orthorhombic AlGa₂NiPt₂Zr₃ in Amm2, No. 38 by r2SCAN meta-GGA => avg. Bader charge (Zr) 1.72 e, avg. Bader charge (Ni) -1.65 e, avg. Bader charge (Pt) -2.31 e, avg. Bader charge (Ga) -0.16 e, avg. Bader charge (Al) 1.43 e
triclinic BrO₄TbW in P-1, No. 2 by r2SCAN meta-GGA => avg. Bader charge (Tb) 2.26 e, avg. Bader charge (W) 3.00 e, avg. Bader charge (O) -1.14 e, avg. Bader charge (Br) -0.70 e
monoclinic FO₂Sb in Cc, No. 9 by r2SCAN meta-GGA => avg. Bader charge (Sb) 3.19 e, avg. Bader charge (O) -1.22 e, avg. Bader charge (F) -0.74 e
orthorhombic FeHfSc₂ in Pnma, No. 62 by r2SCAN meta-GGA => avg. Bader charge (Sc) 1.27 e, avg. Bader charge (Hf) -0.01 e, avg. Bader charge (Fe) -2.52 e
V4Al5 in C2/m by r2SCAN meta-GGA => avg. Bader charge (V) 0.08 e, avg. Bader charge (Al) -0.06 e
tetragonal BaIn₂IrPd in P4/nmm, No. 129 by r2SCAN meta-GGA => avg. Bader charge (Ba) 1.30 e, avg. Bader charge (Ir) -1.37 e, avg. Bader charge (Pd) -0.75 e, avg. Bader charge (In) 0.41 e
rhombohedral Al₂Ni₇Sc₃ in R-3m, No. 166 by r2SCAN meta-GGA => avg. Bader charge (Sc) 1.55 e, avg. Bader charge (Ni) -1.11 e, avg. Bader charge (Al) 1.56 e
KScCu2P2 in P-3m1 by r2SCAN meta-GGA => avg. Bader charge (K) 0.76 e, avg. Bader charge (Sc) 1.69 e, avg. Bader charge (Cu) -0.02 e, avg. Bader charge (P) -1.21 e
monoclinic F₈Ni₂Pd in C2/m, No. 12 by r2SCAN+U => avg. Bader charge (Ni) 1.54 e, avg. Bader charge (Pd) 1.91 e, avg. Bader charge (F) -0.62 e
tetragonal AlBa₆Zn in I4/mmm, No. 139 by r2SCAN meta-GGA => avg. Bader charge (Ba) 0.51 e, avg. Bader charge (Zn) -1.31 e, avg. Bader charge (Al) -1.74 e
hexagonal SbZr in P6₃/mmc, No. 194 by r2SCAN+rVV10 => avg. Bader charge (Zr) 1.43 e, avg. Bader charge (Sb) -1.43 e
LaNi2P2 in P4/nmm by r2SCAN meta-GGA => avg. Bader charge (La) 1.57 e, avg. Bader charge (Ni) -0.04 e, avg. Bader charge (P) -0.75 e
cubic AlAuSr in P2₁3, No. 198 by r2SCAN meta-GGA => avg. Bader charge (Sr) 1.39 e, avg. Bader charge (Au) -2.66 e, avg. Bader charge (Al) 1.27 e
rhombohedral Co₁₅Fe₂Sc₂ in R-3m, No. 166 by r2SCAN meta-GGA => avg. Bader charge (Sc) 1.63 e, avg. Bader charge (Fe) 0.28 e, avg. Bader charge (Co) -0.25 e
trigonal B₂F₈InMn in P-3m1, No. 164 by r2SCAN+U => avg. Bader charge (Mn) 1.41 e, avg. Bader charge (In) 0.50 e, avg. Bader charge (B) 2.52 e, avg. Bader charge (F) -0.87 e
orthorhombic LiO₃RbTh in Cmcm, No. 63 by r2SCAN meta-GGA => avg. Bader charge (Rb) 0.84 e, avg. Bader charge (Li) 0.87 e, avg. Bader charge (Th) 2.64 e, avg. Bader charge (O) -1.45 e
monoclinic C₆H₁₄N₂O₉ in C2/c, No. 15 by r2SCAN+rVV10 => avg. Bader charge (C) 1.26 e, avg. Bader charge (H) 0.43 e, avg. Bader charge (O) -1.25 e, avg. Bader charge (N) -1.18 e
Y6GaBi2 in P-62m by r2SCAN+rVV10 => avg. Bader charge (Y) 1.18 e, avg. Bader charge (Ga) -2.74 e, avg. Bader charge (Bi) -2.17 e
orthorhombic CaIn₅PdPt in Imm2, No. 44 by r2SCAN meta-GGA => avg. Bader charge (Ca) 1.46 e, avg. Bader charge (Pd) -1.03 e, avg. Bader charge (Pt) -1.47 e, avg. Bader charge (In) 0.21 e
tetragonal IrMg₃Sr in P4/nmm, No. 129 by r2SCAN meta-GGA => avg. Bader charge (Sr) 1.30 e, avg. Bader charge (Mg) 1.25 e, avg. Bader charge (Ir) -5.05 e
monoclinic La₆N₂SSe₃ in C2/m, No. 12 by r2SCAN meta-GGA => avg. Bader charge (La) 1.59 e, avg. Bader charge (N) -1.89 e, avg. Bader charge (Se) -1.39 e, avg. Bader charge (S) -1.59 e
orthorhombic C₅Ni₂Yb₄ in Pmm2, No. 25 by r2SCAN meta-GGA => avg. Bader charge (Yb) 1.60 e, avg. Bader charge (Ni) -0.19 e, avg. Bader charge (C) -1.20 e
tetragonal Bi₃CuPd₁₂ in P4/mmm, No. 123 by r2SCAN meta-GGA => avg. Bader charge (Pd) -0.20 e, avg. Bader charge (Cu) 0.26 e, avg. Bader charge (Bi) 0.71 e
monoclinic C₁₀H₂₁NO₃ in P2₁, No. 4 by r2SCAN+rVV10 => avg. Bader charge (C) 0.13 e, avg. Bader charge (H) 0.12 e, avg. Bader charge (O) -1.09 e, avg. Bader charge (N) -0.49 e
tetragonal InMgSn₆ in P4/mmm, No. 123 by r2SCAN meta-GGA => avg. Bader charge (Mg) 1.47 e, avg. Bader charge (In) 0.16 e, avg. Bader charge (Sn) -0.27 e
monoclinic P₂PrSe₆Tl in P2₁/c, No. 14 by r2SCAN+rVV10 => avg. Bader charge (Tl) 0.61 e, avg. Bader charge (Pr) 1.90 e, avg. Bader charge (P) 0.41 e, avg. Bader charge (Se) -0.56 e
orthorhombic Cd₂Cs in Imma, No. 74 by r2SCAN meta-GGA => avg. Bader charge (Cs) 0.63 e, avg. Bader charge (Cd) -0.32 e
monoclinic Ba₃O₆Pt in C2/m, No. 12 by r2SCAN meta-GGA => avg. Bader charge (Ba) 1.57 e, avg. Bader charge (Pt) 1.99 e, avg. Bader charge (O) -1.12 e
C13H11NSSe in P-1 by r2SCAN+rVV10 => avg. Bader charge (C) 0.00 e, avg. Bader charge (N) -1.29 e, avg. Bader charge (Se) 0.25 e, avg. Bader charge (S) 0.13 e
triclinic C₆H₁₅AgF₆N₃P in P-1, No. 2 by r2SCAN+rVV10 => avg. Bader charge (Ag) 0.55 e, avg. Bader charge (C) 0.18 e, avg. Bader charge (P) 3.99 e, avg. Bader charge (N) -1.09 e, avg. Bader charge (H) 0.17 e, avg. Bader charge (F) -0.83 e
orthorhombic AuGa₂SnSr in Imm2, No. 44 by r2SCAN meta-GGA => avg. Bader charge (Sr) 1.42 e, avg. Bader charge (Au) -1.19 e, avg. Bader charge (Ga) -0.10 e, avg. Bader charge (Sn) -0.02 e
orthorhombic BaCuIn in Pnma, No. 62 by r2SCAN meta-GGA => avg. Bader charge (Ba) 1.11 e, avg. Bader charge (Cu) -0.68 e, avg. Bader charge (In) -0.43 e